{"compound": "Rb6MnO4", "space_group": "P6_3mc", "method": "PBE+U", "magnetic moment per formula unit [μB]": 0.00}
{"compound": "Mg4Zr5", "space_group": "P6_3/mmc", "method": "r2SCAN", "total magnetic moment [μB/formula unit]": 0.00}
{"compound": "FeCoB", "space_group": "Ima2", "method": "r2SCAN", "magnetic moment per formula unit [μB]": 3.64}
{"compound": "TaRhCo4", "space_group": "F-43m", "method": "optB88-vdW", "net magnetic moment [μB/formula unit]": 5.40}
{"compound": "CoCu2Al2", "space_group": "I4/mmm", "method": "PBEsol", "remark": "other calculations of this phase find no net moment", "magnetic moment per formula unit [μB]": 1.57}
{"compound": "Na4GeO4", "space_group": "P-1", "method": "r2SCAN", "magnetic moment [μB per formula unit]": 0.00}
{"compound": "GdC", "space_group": "Fm-3m", "method": "WC", "remark": "another spin order may be lower", "net moment per formula unit [μB]": 6.85}
{"compound": "VReSe4", "space_group": "P-6m2", "method": "r2SCAN", "remark": "another spin order may be lower", "total spin moment [μB per formula unit]": 1.44}
{"compound": "CoIn3Al8Sb12", "space_group": "P1", "method": "r²SCAN+rVV10", "total magnetic moment [μB per formula unit]": 2.01}
{"compound": "La2FeAlO6", "space_group": "Fm-3m", "method": "PBEsol", "remark": "doubtful; another spin order may be lower", "total spin moment [μB/formula unit]": 1.0}
{"compound": "CrMnSb2", "space_group": "P-3m1", "method": "r2SCAN", "magnetic moment per formula unit [μB]": 7.05}
{"compound": "AgSbS2", "space_group": "Pnma", "method": "r²SCAN+rVV10", "total magnetic moment per formula unit [Bohr magnetons]": 0.00}
{"compound": "Ba3Fe4O8Br2", "space_group": "R-3", "method": "PBE", "net moment per formula unit [μB]": 0.00}
{"compound": "CaGaGeH", "space_group": "P3m1", "method": "PBE", "net moment [μB/formula unit]": 0.00}
{"compound": "CoRh2Pt3", "space_group": "P21/m", "method": "r2SCAN", "net magnetic moment [μB/formula unit]": 4.83}
{"compound": "K2AuCrF6", "space_group": "I4/mmm", "method": "r²SCAN+U", "total magnetic moment [μB/formula unit]": 0.00}
{"compound": "Sr(OH)F", "space_group": "P3m1", "method": "r²SCAN+rVV10", "total magnetic moment per formula unit [Bohr magnetons]": 0.00}
{"compound": "YMg2In3", "space_group": "Pmmm", "method": "r2SCAN", "net moment per formula unit [μB]": 0.53}
{"compound": "Er2C2Te", "space_group": "C2/m", "method": "r²SCAN+rVV10", "remark": "4f moments left out", "total magnetic moment [μB per formula unit]": 0.00}
{"compound": "L12 FePd3", "method": "r²SCAN+rVV10", "total magnetic moment [μB per formula unit]": 4.5}
{"compound": "Ga2SiTe", "space_group": "I-42d", "method": "optB86b-vdW", "total magnetic moment [μB/formula unit]": 0.00}
{"compound": "Rh5AuGa4", "space_group": "P4/mmm", "method": "r2SCAN", "total spin moment [μB/formula unit]": 0.00}
{"compound": "Ca2La2O5", "space_group": "P-1", "method": "r2SCAN", "total spin moment [μB per formula unit]": 0.00}
{"compound": "PtCd", "space_group": "P2_13", "method": "r²SCAN+rVV10", "magnetic moment per formula unit [μB]": 0.00}